Simulation summary

We ran HSE06 on TaNdCa2O6 (Pc, monoclinic) and found that its unit cell volume (20 atoms) is 268.4 Å³. We ran PET-OMat-S (machine-learned potential) on B3 ZnO and found that its volume of the unit cell (8 atoms) is 99.17 Å³ and its volume per atom is 12.40 Å³. We ran MS0 on MgSnO3 (R32) and found that its cell volume V (hexagonal axes) is 338.4 Å³ and its number of formula units Z is 6. When C8H4N2Se2 (P21/c, monoclinic) is calculated with r2SCAN+D3(BJ)-ATM, the unit cell volume (Z = 2) is 397.9 Å³ and the volume per atom is 12.44 Å³. We ran r²SCAN on In5P2Sb3 (Imm2) and found that its volume of the unit cell (20 atoms) is 621.9 Å³. When VCsF3 (R-3m, rhombohedral) is calculated with r²SCAN, the volume of the conventional unit cell (hexagonal axes, 45 atoms) is 764.1 Å³. When CuCo3O4 (C2/m) is calculated with r2SCAN+U, the unit cell volume is 370.9 Å³ and the number of atoms in the cell is 32. When HfFeSb2 (P-3m1, trigonal) is calculated with HSE06, the volume of the unit cell is 82.60 Å³, the number of formula units Z is 1 and the volume per atom is 20.65 Å³. We ran PBE on ε-ZrH2 (I4/mmm) and found that its cell volume is 55.14 Å³ and its number of atoms in the cell is 6. When Th5SbTe4 (P4/mmm) is calculated with r2SCAN+rVV10, the unit cell volume (10 atoms) is 284.3 Å³ and the volume per atom is 28.43 Å³. When Al5In3PAs7 (R3m, rhombohedral) is calculated with GFN1-xTB (tight binding), the cell volume (hexagonal axes) is 1120 Å³ and the number of formula units Z is 3. When PdTl2As4Se6S2 (C2/m, monoclinic) is calculated with r2SCAN+rVV10, the unit cell volume is 795.3 Å³ and the number of formula units Z is 2.